Simulation summary

According to PET-OMAD-S (machine-learned potential), ordered In0.5Ga0.5As (space group I-42d) has a volume of the conventional unit cell of 405.4 Å³ and a number of atoms in the cell of 16.
According to rev-vdW-DF2, 1T-HfS2 (space group P-3m1) has a cell volume V (3 atoms) of 64.38 Å³.